Computed values

NaAlSe2 (I4/mcm), temperature: 300 by Boltzmann equation in the hybrid HSE06 → mean width of the phonons, as a share of their frequency, at 300 K by the Boltzmann equation in HSE06 12.00 %